We ran r2SCAN on CaPd2As [Pnma, #62] and found that its bare conduction-electron plasma energy E_p is 2.57 eV, its minimum unscreened plasma energy over polarizations is 1.88 eV, its energy of the lowest plasmon mode is 12.51 eV, its solar absorptance α_s (opaque) is 53 %, its T_lum (film thickness 10 nm) is 32 % and its hyperbolic window width is 0.00 eV.
We ran r2SCAN on Gd2(CO3)3 [I213] and found that its avg. Bader charge (Gd) is 2.29 e, its avg. Bader charge (C) is 2.38 e and its avg. Bader charge (O) is -1.30 e.